[r2SCAN+rVV10 with HSE06 band edges] InHgAsSe in R3m, No. 160, selenium vacancy, in the growth that favours it most (remark: further charges may be stable): formation energy for EF in the middle of the band gap = 0.80 eV